DFT-HSE06 gives B_(Ge,Si) at the Ti5Si3(0001)/Si0.5Ge0.5(111) interface (1.88 x 10^14 cm^-2) (remark: another sort of site lies lower; an idealized interface; the same calculation in r2SCAN failed its lab check) a ΔSBH for electrons (doped − undoped) of -0.06 eV.